At the DFT (r2SCAN) level, a Ta4CN3(111) slab [Pm-3m] (outermost layer half a layer of Ta, subsurface CN3) shows an average tensile surface stress (τ11 + τ22)/2 of 1.2 N/m.